Computed values

At the HISS level, monoclinic Cs<sub>2</sub>K<sub>2</sub>Cd<sub>4</sub>As<sub>3</sub>P (space group Cm) shows a unit cell volume of 766.2 Å³ and a number of formula units Z of 2.

According to r2SCANh, monoclinic Cu<sub>16</sub>Hg<sub>7</sub>BeGe<sub>8</sub>S<sub>32</sub> (space group Cm) has a unit cell volume of 2499 Å³ and a number of formula units Z of 2.

At the AM05 level, CoIr2Si2 (space group P-3m1) shows a unit cell volume (Z = 1) of 65.14 Å³.

At the optB88-vdW level, tetragonal RhGa<sub>3</sub> (space group P4<sub>2</sub>/mnm) shows a unit cell volume (16 atoms) of 288.2 Å³ and a volume per atom of 18.01 Å³.

According to r2SCAN+D3(BJ), trigonal W<sub>3</sub>S<sub>2</sub>Se<sub>2</sub>Te<sub>2</sub> (space group P3m1) has a unit cell volume (9 atoms) of 195.7 Å³.

According to DFT-r2SCAN, LaYMgO4 (space group Pnma) has a unit cell volume (28 atoms) of 366.0 Å³.

At the MACE-MPA-0 (machine-learned potential) level, tetragonal WPt<sub>6</sub>Ni (space group P4/mmm) shows a unit cell volume (8 atoms) of 120.5 Å³.

According to r2SCAN+U, monoclinic Zn<sub>2</sub>WO<sub>4</sub> (space group C2/c) has a unit cell volume of 374.6 Å³ and a number of atoms in the cell of 28.

At the r2SCAN+rVV10 level, SnGe3S4 (space group Pm) shows a unit cell volume of 175.2 Å³ and a number of formula units Z of 1.

At the HISS level, cubic Ti<sub>2</sub>Rh<sub>6</sub>B (space group Fm-3m) shows a unit cell volume of 468.9 Å³, a number of atoms in the cell of 36 and a volume per atom of 13.02 Å³.

According to DFT-PBE, TlCu2S2 (space group I4/mmm) has a unit cell volume of 198.0 Å³ and a number of formula units Z of 2.

According to optB88-vdW, tetragonal Sr<sub>2</sub>TiNbO<sub>6</sub> (space group P4/mmm) has a unit cell volume (10 atoms) of 128.6 Å³.

According to r2SCAN+rVV10, monoclinic Ce<sub>3</sub>Al<sub>2</sub>I<sub>2</sub> (space group C2/m) has a unit cell volume of 880.0 Å³ and a number of atoms in the cell of 28.

At the r2SCAN+rVV10 level, graphite (C) (space group P6<sub>3</sub>/mmc) shows a unit cell volume (4 atoms) of 34.77 Å³.

At the DFT-r2SCAN level, rhombohedral ScFeCo<sub>2</sub> (space group R-3m) shows a unit cell volume (hexagonal axes) of 489.2 Å³ and a number of atoms in the cell of 36.

At the GFN1-xTB (tight binding) level, Nb2MoWS4Se4 (space group Pm) shows a unit cell volume of 209.6 Å³ and a number of formula units Z of 1.